First-principles data

Calculations on Hf5Si4 [P41212, no. 92] with r2SCAN meta-GGA yield a lowest E_f (antisite pair) of 3.71 eV.